Li2NiO2 (space group P-3m1) by r2SCAN+U, quasi-harmonic to first order, at constant pressure, with the electrons' part, if any => constant-pressure heat capacity C_p at 300 K calculated with r2SCAN+U 93.0 J/(mol K)
Ti₂MnMgO₆ (space group #146) by r2SCAN+U, quasi-harmonic to first order, at constant pressure, with the electrons' part, if any => constant-pressure heat capacity C_p at 300 K calculated with r2SCAN+U 190 J/(mol K)